First-principles data

triclinic K3NaH4S4 in #1 was studied in PET-OMAD-S (machine-learned potential), where its arithmetic mean of the Voigt and Reuss shear moduli equals 2.69 GPa, its modulus of elasticity (Hill average) equals 7.31 GPa, its largest normal-mode wavenumber at the simulation cell's Brillouin-zone center equals 2581 1/cm, its E_mix (ref. KHS and NaHS, both Pmc21) equals 4.624 meV/atom, its ν_VRH equals 0.358 and its polycrystalline longitudinal sound velocity equals 2.991 km/s.
the FeB-type LaCu(210) surface was studied in r²SCAN, where its specific surface energy equals 0.93 J m-2.
Within GGA-PBEsol, monoclinic Sc2Hf2O7 in #12 is found to have a minimum optical phonon frequency ω_min at the Γ point (imaginary modes negative) of 32.75 1/cm, an average high-frequency dielectric constant of 4.018 and a zero-frequency electronic refractive index (directional average) of 2.005.
Within r²SCAN, hexagonal SiC (carborundum) in #186 (600 K) is found to have a lattice thermal conductivity of 140 W m⁻¹ K⁻¹, a κ_lat without phonon-isotope scattering of 150 W m⁻¹ K⁻¹, a lattice thermal conductivity κ_L for 100 nm grains of 61 W m⁻¹ K⁻¹, a lattice heat diffusivity of 42 mm²/s, a heat capacity at constant volume (C_v) of 3.33 MJ/(m³ K) and a heat-capacity-weighted mean anharmonic linewidth relative to frequency (%) of 0.37.
NbMo2O6 in P42/mnm (+3% biaxial strain in the (100) plane) was studied in GGA-PBEsol, where its calculated bandgap equals 0.00 eV.
Within r²SCAN, hexagonal K3ReF8 in #186 is found to have a max. atomic-sphere spin moment m_s of 0.96 Bohr magnetons, a mean spin splitting ⟨ΔE_s⟩ of the filled bands (topmost 1 eV) of 0.000 eV, an average spin splitting in the lowest 1 eV of unoccupied states of 0.00 eV and a total energy of the lowest non-AM ordering minus that of the lowest AM ordering of 0.1 meV per magnetic atom.
Li2Ag3PuO6 in C2/m was studied in r²SCAN, where its μ_0M equals 0.076 T.
Mg8Mn in I4/mmm was studied in r²SCAN, where its unscreened plasma energy of the conduction electrons equals 6.38 eV, its lowest bare plasma energy over all polarisations equals 6.11 eV, its lowest plasmon frequency equals 11.14 eV, its plasmonic quality factor −ε_1/ε_2 at 633 nm equals 1.9, its fraction of incident sunlight absorbed by an opaque specimen equals 15 % and its visible transmittance T_vis at a film thickness of 10 nm equals 22 %.
tetragonal LaRuIn5 in #123 was studied in r²SCAN, where its real part of the dielectric function at 633 nm equals 3.7 and its optical dielectric constant (imaginary part, 633 nm) equals 23.
Within r²SCAN, orthorhombic K2EuF6 in #71 (300 K) is found to have a κ-weighted median phonon group velocity for transport along the least conductive direction of 1.5 km/s and a κ-weighted median phonon lifetime for transport along the least conductive direction of 8.6 ps.
cubic Rh (elemental rhodium) in #225 (+2% (110) biaxial strain, out-of-plane dimension fixed) was studied in LDA, where its calculated bandgap equals 0.00 eV. Experiment gives unstrained Rh (Fm-3m) a band gap of 0 eV (a metal, no gap).
Within r²SCAN, Ce5Cr2S12 in C2/m is found to have a DOS at E_F of 1.04 per eV per atom.
Within r²SCAN, monoclinic Ta2V3Mo6 in #12 is found to have a ⟨q_Bader⟩(Ta) of 0.11 e, a ⟨q_Bader⟩(V) of 0.60 e and a ⟨q_Bader⟩(Mo) of -0.34 e.
Within GAM, substitutional Ag on the Nb site (site 2 of 2) in monoclinic NbPt3 in #11 (1 out of 8) is found to have an electronic density of states near the Fermi level (within about 0.4 eV) of 0.657 states/eV per atom.
Within r2SCAN+rVV10, hexagonal ScH2Br3 in #194 is found to have a hole eff. mass (ab plane) of 1.5 m_0 and a c-axis hole effective mass of 2.4 m_0.
Within r2SCAN+rVV10, rhombohedral Sb(SeO3)2 in #146 is found to have an electric field gradient (EFG) V_zz at antimony nuclei of -3.40 ×10²¹ V/m², an EFG asymmetry (Sb) of 0.00, a Sb quadrupolar coupling magnitude of 44.6 MHz and a highest nuclear quadrupole resonance frequency of antimony of 13.4 MHz.